Simulation summary

1. WO2F2 [Pmc21], n-type carriers: r2SCAN+SOC thermopower at 900 K for a doping level of 1e+18 cm⁻³ -651 uV/K, thermopower at 900 K for a doping level of 1e+19 cm⁻³ -453 uV/K, thermopower at 900 K for a doping level of 1e+20 cm⁻³ -255 uV/K, thermopower at 900 K for a doping level of 1e+21 cm⁻³ -71 uV/K
2. HfPtAg [P4/nmm]: DFT (r2SCAN) atomic volume 17.9 Å3/atom
3. BeCd3Se2Te2 [Fmm2]: r2SCAN+D3(BJ)-ATM electron band mass 0.13 m₀
4. Y2VIr4Ge3 [P-4m2]: DFT (r2SCAN) electric field gradient Vzz at Y 2.97 ×10²¹ V/m², electric field gradient asymmetry η at the yttrium nucleus 0.70, electric field gradient Vzz at V -1.10 ×10²¹ V/m², electric field gradient asymmetry η at the vanadium nucleus 0.00, magnitude of the V quadrupole coupling constant 1.38 MHz, highest nuclear quadrupole resonance frequency of vanadium 0.297 MHz
5. C5H12F5N2P [Cc]: hybrid DFT (HSE06) calculated bandgap energy 4.94 eV
6. brannerite-type ZnV2O6 [C2/m], Ni on Zn's site, in the growth that favours it most: r2SCAN with HSE06 band edges E_form at the VBM (q = +1) -0.94 eV, E_form at the VBM (q = 0) 0.12 eV, E_form at the VBM (q = -1) 3.33 eV
7. SiP2O7 [C2]: hybrid DFT (HSE06) calculated bandgap energy 8.15 eV
8. Li2Mg3PuO6 [C2/m]: DFT (r2SCAN) electron band mass 13.00 m₀